First-principles data

formula  symmetry  system  method  remark  result
C$_{16}$H$_{14}$CuIN$_2$S$_3$  #2  $\mathrm{V_{H}}$, site 2i at 0.18 0.92 0.2, in equilibrium with the phases into which the crystal would decompose  r2SCAN+rVV10 with HSE06 band edges  further charges may be stable  energy of formation for net charge 0 with the electron chemical potential at the VBM 2.36 eV; energy of formation for net charge -1 with the electron chemical potential at the VBM 4.12 eV
GaV$_3$C$_2$  #194  -  r2SCAN  -  imaginary dielectric function ε$_2$ (interband only) at 0.5 eV 50; imaginary dielectric function ε$_2$ (interband only) at 0.75 eV 39; imaginary dielectric function ε$_2$ (interband only) at 1 eV 20; imaginary dielectric function ε$_2$ (interband only) at 1.25 eV 27; imaginary dielectric function ε$_2$ (interband only) at 1.5 eV 31; imaginary dielectric function ε$_2$ (interband only) at 2 eV 17
Nd$_2$O$_2$CN$_2$  #164  at 300 K  r2SCAN  -  a-axis phonon thermal conductivity κ$_{ph}$ 11 W m-1 K-1; lattice thermal conductivity along the b axis 11 W m-1 K-1; κ$_L$ along c 5.3 W m-1 K-1
ZnAuYLa(110) slab  #99  7.7 Å film  PBEsol  -  work function φ 3.3 eV
AsTeSe$_4$(100) slab  #12  -  r2SCAN+D4  -  specific surface energy 0.2 J/m²
Sr4SnTe5  I4/mmm  -  r2SCAN+rVV10  -  centre of gravity of the occupied Te 5p states with respect to the top of the valence band -1.98 eV
SnBa$_2$S$_4$  #14  -  r2SCAN  -  κ$_{ph}$,a (300 K, r2SCAN BTE) 0.46 W m-1 K-1; component of the lattice thermal conductivity tensor along b at 300 K (DFT-r2SCAN, BTE) 0.45 W m-1 K-1; c-axis lattice thermal conductivity at 300 K from the Boltzmann transport equation with r2SCAN 0.52 W m-1 K-1; Λ$_{50}$ at 300 K (phonon BTE, r2SCAN) 7.9 nm; isotope-pure κ$_{ph}$ at T = 300 K, averaged over directions (BTE, r2SCAN) 0.48 W m-1 K-1; four-phonon scattering rate of heat-carrying phonons normalized to their total rate at 300 K (Boltzmann equation, r2SCAN functional) 16.7 %
Pt$_2$CoO$_6$  #162  at 600 K  r2SCAN+U  -  median heat-carrier MFP 23 nm; median group velocity of heat-carrying phonons 2.4 km/s; median relaxation time τ of the heat carriers 9.6 ps
MgSb$_2$O$_6$  #136  mobile electrons  HSE06 + SOC  -  thermoelectric power at 300 K and a carrier density of 1e+18 cm⁻³ -344 μV K⁻¹; thermoelectric power at 300 K and a carrier density of 1e+19 cm⁻³ -160 μV K⁻¹; thermoelectric power at 300 K and a carrier density of 1e+20 cm⁻³ -45 μV K⁻¹
K2UO2F4  C2/m  -  r2SCAN + SOC  -  energy separation of the spin-split valence bands 0.00 meV; VB spin-splitting coefficient α 0.00 eV Å; conduction-band spin splitting 0.00 meV; spin-splitting coefficient α for conduction electrons 0.00 eV Å
Ti$_4$MgN$_5$  #87  -  r2SCAN  -  computed energy gap 0.0 eV
C-type Sc$_2$O$_3$  -  $\mathrm{Zr_{Sc}}$–$\mathrm{Si_{Sc}}$ complex  HSE06  shallow levels aren't counted  highest stable charge state 2 e; lowest charge at which the defect is stable -2 e
Si$_3$PH$_9$  #14  -  r2SCAN+rVV10  -  hole effective mass at 8° from the a axis 1.2 m₀; m$_h$* (8° from c*) 3.0 m₀; b-axis hole mass m$_h$,b 3.5 m₀
TmMoO4F  C2/m  interstitial H, in the growth that favours it most  r2SCAN with HSE06 band edges  -  formation energy for E$_F$ in the middle of the band gap 0.21 eV
Cu$_2$ZnSn$_{0.625}$Ge$_{0.375}$S$_4$  #31  disordered solid solution  r2SCAN  -  volume 19 Å³/atom
In$_3$HgF$_3$  #11  -  r2SCAN+rVV10  -  imaginary dielectric function ε$_2$ (interband only) at 3 eV 9.7; imaginary dielectric function ε$_2$ (interband only) at 5 eV 3.7